First-principles data

compound & space group & system & theory & remark & result \\
\hline
orthorhombic Ti-Cr-Mn compound Ti5CrMn6 & Immm & at p = 10 GPa & r2SCAN+rVV10 & - & DOS within ~0.4 eV of EF 0.877 states/eV per atom \\
ScAsTe & P4/nmm & Si substituting for As, 1 in 8 & M06-SX & - & DOS within ~0.4 eV of EF 0.201 states/eV per atom \\
hexagonal SmRh6Ge4 (samarium rhodium germanide) & P-6m2 & - & optPBE-vdW & - & DOS within ~0.4 eV of EF 0.940 states/eV per atom; electron spin polarization in an energy window around EF 52.71 % \\
monoclinic Rb2PdPtO4 (rubidium palladium platinum oxide) & Pm & V_{Rb}⁰ defect (next to 6 O and 3 Pt), simulation box of 32 atoms & AM05 & doubtful: the average over energy may be far from the value at the Fermi level itself, and can even change the other way & DOS within ~0.4 eV of EF 0.768 states/eV per atom \\
tetragonal Mg2LaSi2 (magnesium lanthanum silicide) & P4/mmm & - & BEEF-vdW & - & DOS within ~0.4 eV of EF 0.361 states/eV per atom \\
tetragonal Ti8AlC4 (titanium aluminum carbide) & I4/m & V_{Ti}⁰ defect (site 2 of 2), simulation box of 26 atoms & hybrid DFT (HSE06) & - & DOS within ~0.4 eV of EF 0.406 states/eV per atom \\
triclinic W-Au-Sn compound WAu9Sn2 & P1 & dopant pair: middle & DFT (PBEsol) & - & DOS within ~0.4 eV of EF 0.487 states/eV per atom \\
trigonal Pd-In compound Pd2In3 & P-3m1 & Hf_{Pd} defect, on 1 of 12 sublattice sites & r2SCAN+rVV10 & - & DOS within ~0.4 eV of EF 0.318 states/eV per atom \\